Simulation summary

Formula & Space group & Functional & Remark & Magnetic moment per formula unit [μB] \\
\hline
SrReF6 & Fm-3m & r2SCAN & - & 0.00 \\
Na2Pd2Sn & P-3m1 & r2SCAN & - & 0.00 \\
Cu2MnSbO4 & P-3m1 & r²SCAN+U & - & 4.01 \\
Sc3Pt3Al2Si & P-62m & r2SCAN & - & 0.00 \\
Ti5S2 & C2/c & r2SCAN & - & 0.00 \\
ScB3C3 & P-62m & r2SCAN & - & 0.00 \\
Li5Sr3Si4 & P-6 & r²SCAN+rVV10 & the magnetic order is undecided & 0.10 \\
Sr3Co4Al4 & I-43m & PBE & another spin order may be lower & 0.92 \\
Ti2AgN & P-3m1 & r2SCAN & - & 0.00 \\
K2FeGe3Se8 & P2_1 & HSEsol & - & 0.00 \\
Ac2CrTeO8 & P-1 & r2SCAN & - & 0.00 \\
KNa2Au2 & P42/mnm & r2SCAN & - & 0.00 \\